[r²SCAN] SrAg2Zn2 in P4/nmm: field gradient Vzz (Sr) = 0.62 ×10²¹ V/m², field gradient's asymmetry (Sr) = 0.00, quadrupole coupling size (Sr) = 4.56 MHz, highest NQR line (Sr) = 0.760 MHz
[r²SCAN] LaB₆ in Pm3̄m: field gradient Vzz (La) = 0.00 ×10²¹ V/m², field gradient Vzz (B) = -1.00 ×10²¹ V/m², field gradient's asymmetry (B) = 0.00, quadrupole coupling size (B) = 0.985 MHz, highest NQR line (B) = 0.493 MHz
[r²SCAN+rVV10] Y₃MnTe in P2₁/m: field gradient Vzz (Mn) = -3.27 ×10²¹ V/m², field gradient's asymmetry (Mn) = 0.66, quadrupole coupling size (Mn) = 26.1 MHz, highest NQR line (Mn) = 7.31 MHz, field gradient Vzz (Te) = -9.12 ×10²¹ V/m², field gradient's asymmetry (Te) = 0.29
[r²SCAN] Zr₄TiZn₃ in P4/mmm: field gradient Vzz (Ti) = 3.08 ×10²¹ V/m², field gradient's asymmetry (Ti) = 0.00, quadrupole coupling size (Ti) = 18.4 MHz, highest NQR line (Ti) = 3.94 MHz
[r²SCAN] CaMg3Cu8 in R3m: field gradient Vzz (Ca) = -0.58 ×10²¹ V/m², field gradient's asymmetry (Ca) = 0.00, quadrupole coupling size (Ca) = 0.573 MHz, highest NQR line (Ca) = 0.123 MHz
[r²SCAN] LiSrTa2O6F in Imma: field gradient Vzz (Li) = -0.166 ×10²¹ V/m², field gradient's asymmetry (Li) = 0.01, quadrupole coupling size (Li) = 0.160 MHz, highest NQR line (Li) = 0.080 MHz, field gradient Vzz (Sr) = -3.15 ×10²¹ V/m², field gradient's asymmetry (Sr) = 0.94
[r²SCAN+rVV10] NaPb₂LaI₈ in P2/m: field gradient Vzz (La) = -1.69 ×10²¹ V/m², field gradient's asymmetry (La) = 0.97, quadrupole coupling size (La) = 8.42 MHz, highest NQR line (La) = 1.62 MHz
[r²SCAN] Mg₅TaIr₆ in Immm: field gradient Vzz (Ta) = 2.51 ×10²¹ V/m², field gradient's asymmetry (Ta) = 0.54, quadrupole coupling size (Ta) = 193 MHz, highest NQR line (Ta) = 40.0 MHz
[r²SCAN+U+rVV10] MnBC₅O₅Cl₂ in Fdd2: field gradient Vzz (Mn) = -4.58 ×10²¹ V/m², field gradient's asymmetry (Mn) = 0.42, quadrupole coupling size (Mn) = 36.6 MHz, highest NQR line (Mn) = 10.6 MHz, field gradient Vzz (B) = 2.91 ×10²¹ V/m², field gradient's asymmetry (B) = 0.58
[r²SCAN+U] TlHgPuBr₆ in P3̄1c: field gradient Vzz (Tl) = -1.22 ×10²¹ V/m², field gradient's asymmetry (Tl) = 0.62, field gradient Vzz (Br) = -15.7 ×10²¹ V/m², field gradient's asymmetry (Br) = 0.81, quadrupole coupling size (Br) = 117 MHz, highest NQR line (Br) = 64.9 MHz
[r²SCAN] ScNiPt₂ in I4/mmm: field gradient Vzz (Sc) = -2.08 ×10²¹ V/m², quadrupole coupling size (Sc) = 11.1 MHz, highest NQR line (Sc) = 2.37 MHz
[r²SCAN] Fe₂Si in Cmcm: field gradient Vzz (Si) = 0.54 ×10²¹ V/m², field gradient's asymmetry (Si) = 0.15
[r²SCAN+rVV10] AcSCl in P2₁/c: field gradient Vzz (Ac) = 8.55 ×10²¹ V/m², field gradient's asymmetry (Ac) = 0.48, field gradient Vzz (S) = 0.47 ×10²¹ V/m², field gradient's asymmetry (S) = 0.86, quadrupole coupling size (S) = 0.791 MHz, highest NQR line (S) = 0.441 MHz
[r²SCAN] Sr₃MgPt₃ in Cmcm: field gradient Vzz (Mg) = 3.02 ×10²¹ V/m², field gradient's asymmetry (Mg) = 0.80, quadrupole coupling size (Mg) = 14.5 MHz, highest NQR line (Mg) = 3.97 MHz
[r²SCAN] YAu₂Zn₂Ga₂ in R3̄m: field gradient Vzz (Ga) = 1.91 ×10²¹ V/m², field gradient's asymmetry (Ga) = 0.00, quadrupole coupling size (Ga) = 7.92 MHz, highest NQR line (Ga) = 3.96 MHz
[r²SCAN] Mo₂Rh₂Pt₅ in C2/m: field gradient Vzz (Mo) = 2.80 ×10²¹ V/m², quadrupole coupling size (Mo) = 1.49 MHz, highest NQR line (Mo) = 0.445 MHz, field gradient Vzz (Rh) = -1.92 ×10²¹ V/m², field gradient's asymmetry (Rh) = 0.84